| compound | symmetry | case | theory | remark | result |
|---|---|---|---|---|---|
| Na₄CuO₃ (sodium copper oxide) | No. 9 | - | hybrid DFT (HSE06) | - | maximum magnitude of the atomic-sphere moment μ(Cu) 0.65 μB; maximum magnitude of the atomic-sphere moment μ(O) 0.11 μB |
| Ti₇Sn₃O₂₀ (titanium tin oxide) | No. 65 | - | DFT (r2SCAN) | - | oxygen 2p occupation number per atom 4.9; occupied O 2p band center relative to the valence band maximum -2.76 eV |
| CsO₈PdS₂ | No. 12 | - | DFT (r2SCAN) | - | magnetization M 0.00 μB per atom |
| AlBGaInP₄ | No. 6 | - | hybrid DFT (HSE06) | - | crystallographic density Dx 3.736 g/cm3; mean distance to the closest neighbouring atom 2.203 Å; a 6.598 Å; unit-cell edge length b 3.754 Å; c-axis lattice parameter 6.643 Å; ∠(a, c) of the conventional cell 110.7 degrees |
| GeIO₆Rb | No. 149 | - | hybrid DFT (HSE06) | - | calculated energy gap 4.67 eV |
| MgCd3O4 | Pmmm | interstitial Mg, in the growth that favours it most | r2SCAN with HSE06 band edges | further charges may be stable | formation energy (charge 0, Fermi level at VBM) 3.45 eV |
| Ca2PaScP4 | P2/m | - | r2SCAN with spin–orbit coupling | - | magnitude of the valence-band spin splitting 0.00 meV; valence-band spin-splitting constant 0.00 eV Å; spin splitting ΔCB 0.00 meV; CB spin-splitting coefficient α 0.00 eV Å |
| Ag₂CdS₂Se₂Sn | No. 42 | electron transport | r2SCAN with spin–orbit coupling | The undoped crystal's own electrons and holes change the coefficient by 10 μV/K or more up to 10¹⁸ per cm³ at 600 K and up to 10¹⁹ at 900 K, and the second set's often at heavier doping and lower temperature too. Those values hang on the gap, and on giving electrons and holes the same relaxation time. r2SCAN usually makes a gap too narrow. HSE06 gives these bands a gap of 0.91 eV | thermopower at 900 K for a doping level of 1e+18 cm⁻³ -144 μV K⁻¹; thermopower at 900 K for a doping level of 1e+19 cm⁻³ -160 μV K⁻¹; thermopower at 900 K for a doping level of 1e+20 cm⁻³ -74 μV K⁻¹ |
| intermetallic Fe₂CoSn₃ | No. 65 | - | DFT (r2SCAN) | - | free-carrier plasma energy without interband screening 5.21 eV; lowest principal unscreened plasma frequency 4.78 eV; first (lowest) plasmon energy 15.58 eV; plasmonic quality factor −ε1/ε2 at 633 nm 0.38; solar absorptance of an opaque sample 38 %; light transmittance τv of a 10 nm layer 32 % |
| Li₂MnSnBr₆ (lithium manganese tin bromide) | No. 146 | - | r2SCAN+U+rVV10 | - | E_f -1.28 eV per atom |
| Zr5Co2Rh | I4/mcm | - | DFT (r2SCAN) | - | average atomic basin volume of zirconium from Bader analysis 16.1 Å³; average atomic basin volume of cobalt from Bader analysis 19.2 Å³; average atomic basin volume of rhodium from Bader analysis 28.1 Å³ |
| intermetallic ZrPdCuSn | No. 216 | - | WC | - | near-Fermi-level density of states (DOS, window half-width ≈ 0.2 eV) 0.363 states/eV per atom; Fermi-surface average of vF 6.319 10⁵ m/s |
| calcite-type BO₃Sc | - | self-localized electron | DFT (r2SCAN) | - | polaron binding energy 0.46 eV; energy level below the conduction band minimum 1.49 eV; lattice distortion energy 1.03 eV; migration barrier 0.23 eV |
| RbZnBe₃F₉ (rubidium zinc beryllium fluoride) | No. 188 | Al at the Be position | hybrid DFT (HSE06) | - | (1−/1+) CTL above the VBM 6.57 eV; (1−/1+) CTL below the CBM 2.23 eV |
| MoVRuC (molybdenum vanadium ruthenium carbide) | No. 164 | - | optB86b-vdW | - | E_f -0.21 eV per atom |
| hydrophilite (CaCl₂) | - | - | r2SCAN+rVV10 and r2SCAN | - | Froehlich coupling parameter of the electron polaron 4.41; polaron binding energy E_pol (electron) 148 meV; e⁻ polaron eff. mass 2.8 m_e; effective LO phonon energy ħω_LO 32 meV |